Computed values

compound, symmetry, method, low-frequency dielectric constant, experimental value
gamma-CuBr, F-43m, HSE06+D3, 5.9, "static permittivity = 8 (zincblende, 298 K)"